Calculated properties

[DFT (r2SCAN)] Zr2TaC2(10-1) surface [#15], Zr2TaC2 termination above Zr2TaC2: surface energy γ = 1.99 J m-2
[DFT (r2SCAN)] RbInW2O8 [P-3m1], Ta substituting for W, 1 in 6: cell parameter a = 5.892 Å, c-axis lattice parameter = 7.578 Å, average distance from the dopant site to its 4 nearest neighbors = 1.844 Å, per-atom volume change ΔV/V0 = 0.569 %
[r2SCAN+rVV10] Pt2Si(112)/ZnGeAs2(110) interface: minimum atom–atom distance between film and substrate = 2.45 Å, interface dipole potential step ΔV = 0.752 eV
[hybrid DFT (HSE06)] C14H14N4O6 [#2]: calculated bandgap energy = 2.61 eV
[r2SCAN+U] Li4CrW3O12 [P1]: magnetic moment per atom = 0.00 μ_B/atom
[DD-RSH-CAM] La2S3 [#62], V_S, 4c site (0.37, 0.25, 0.57) (remark: further charges may be stable): (2+/+) level relative to the valence band maximum = 1.84 eV, (2+/+) level's depth below the conduction band minimum = 0.08 eV, (+/0) level relative to the valence band maximum = 1.90 eV, donor ionization energy (+/0) = 0.02 eV
[DFT (r2SCAN)] BaLuGe4N7 [#186]: calculated bandgap energy = 2.11 eV
[DFT (r2SCAN)] orthorhombic antiperovskite Ca3PN: wavenumber of the most intense infrared band = 346 cm⁻¹, band strength A of the most intense IR absorption = 1000 km/mol, sum of IR intensities = 4960 km/mol, maximum polar LO phonon wavenumber = 505 cm⁻¹
[DFT (r2SCAN)] Sr9H14O2 [#147]: average Bader volume of Sr = 20.5 Å³, average Bader volume of O = 19.4 Å³, average Bader volume of H = 16.9 Å³
[r2SCAN+U shifted to the HSE06 gap] CaMn2O4 [Fddd]: E_onset (direct absorption, α = 1/μm) = 3.99 eV, calculated excess of the optical onset over the energy gap = 0.40 eV, E_onset (direct absorption, α = 10/μm) = 4.83 eV, α at 589 nm (direct transitions only) = 0.00 per μm, ideal solar cell efficiency for a 0.5 μm thick absorber with direct absorption only = 0.1 %
[Meep, on r2SCAN] Mg5Au4Bi [#123]: wire-grid extinction ratio (ER) at λ = 193 nm = 8.0 dB, pass-axis transmittance of the wire grid at 193 nm = 22 %
[r2SCAN shifted to the HSE06 gap] CaFeOSe [Cmc21]: E_onset (direct absorption, α = 1/μm) = 3.11 eV, calculated excess of the optical onset over the energy gap = 0.08 eV, E_onset (direct absorption, α = 10/μm) = 3.34 eV, α at 589 nm (direct transitions only) = 0.00 per μm, ideal solar cell efficiency for a 0.5 μm thick absorber with direct absorption only = 3.2 %
[PET-OMat-S (machine-learned potential)] Y2PtAl [Amm2] (remark: doubtful: it relaxed to a cell whose proportions differ from the given one's by over 8%): bulk modulus B0 = 76 GPa
[r2SCAN+rVV10] La4PdSe2S [P2/m]: imaginary part of the interband dielectric function at 3 eV = 5.3, imaginary part of the interband dielectric function at 5 eV = 7.3
[DFT (r2SCAN)] Sc(O2)(PO4) [#14]: bulk modulus B0 = 60 GPa
[r2SCAN with HSE06 band edges] Na3As [P63/mmc], C on As's site: no. of unpaired electrons for defect charge +2 = 1, no. of unpaired electrons for defect charge +1 = 2, no. of unpaired electrons for defect charge 0 = 1
[DFT (r2SCAN)] Sr4TiOsO8 [#65]: average spin moment ms per Os site including the moments it induces = 1.98 μ_B
[hybrid DFT (HSE06)] BaCa4Cd [#123], biaxial ε∥ = +3%, (001) plane: calculated bandgap energy = 0.00 eV
[r2SCAN+rVV10 with HSE06 band edges] GaSe(0001) (P6_3/mmc)/trigonal Si3N4(10-10) junction: valence-band edge of GaSe above that of Si3N4 = 0.21 eV, conduction-band edge of GaSe above that of Si3N4 = -4.14 eV
[DFT (r2SCAN)] In4N2AsSb [Pmm2] (remark: without LO-TO splitting): highest phonon wavenumber at q = 0 (without LO–TO splitting) = 431 cm⁻¹
[r2SCAN+rVV10] TlGaPaCl6 [#163]: Pa-site μ_spin magnitude (incl. SOC) = 0.85 μ_B, total spin mag. moment incl. SO coupling = 0.93 μB per formula unit
[DFT (r2SCAN)] MoCoGa [#216]: pressure derivative of the band gap = -0.6 meV/GPa, calculated bandgap volume deformation potential αV = 0.12 eV, calculated volume deformation potential of the minimum direct band gap = 0.28 eV, inverse volume compressibility = 202 GPa
[r2SCAN+rVV10] Ti3Se4(10-10)/Pd2B(110) interface: work of separation W_sep = 1.74 J m-2, minimum atom–atom distance between film and substrate = 2.56 Å, junction contact potential = -0.76 eV
[SOGGA] MgHfIr2 [#225] (remark: without LO-TO splitting): highest phonon wavenumber at q = 0 (without LO–TO splitting) = 322 cm⁻¹
[DFT-PBEsol] Ti7Co3 [#186], V_Ti⁰ (site 1 of 3), 40-atom simulation cell: near-Fermi-level density of states (DOS, window half-width ≈ 0.4 eV) = 1.256 states/eV per atom
[HSE06 on a learned potential's paths] Na14Mn2O9 [#147], Na_i migration, ion charge: 1, path: the easiest: migration energy barrier = 0.66 eV
[r2SCAN+rVV10 with independent particles and HSE06's gap] SiTeS [P21/c]: Abbe's number = 8.8, difference in optical absorption threshold between polarizations = 0.23 eV, IPA optical dielectric constant = 6.10, theoretical maximum solar cell efficiency for a film 500 nm thick = 6.5 %, α at λ = 589 nm = 0.00 per μm
[hybrid DFT (HSE06)] melt-quenched amorphous Al2HfO5, Sb_Hf, avg. over sites (remark: this method failed its lab check; a learned potential made the glass): U_eff (q = 0) = -0.63 eV
[r2SCAN+rVV10 with HSE06 band edges] BaH2(100)/Ga2Te5(101) junction, coincidence cell 3: valence-band edge of BaH2 above that of Ga2Te5 = -0.959 eV, conduction-band edge of BaH2 above that of Ga2Te5 = 1.43 eV
[DFT (r2SCAN)] Pd2AgAu3In3 [#189]: Vzz at the Pd nucleus = 1.97 ×10²¹ V/m², palladium electric field gradient (EFG) asymmetry parameter = 0.00, unsigned quadrupole coupling constant (QCC) of Pd = 31.4 MHz, maximum palladium nuclear quadrupole resonance (NQR) frequency = 9.41 MHz, silver electric field gradient (EFG) asymmetry parameter = 0.00
[derived from HSE06 and from an estimate of the branch point (r2SCAN+rVV10)] BaSi2-type BaGe2: shifted CNL position E_CNL − EC = -0.682 eV
[DFT (r2SCAN)] Y2Ga9Sn [#123]: density of states at the Fermi level = 0.44 per eV per atom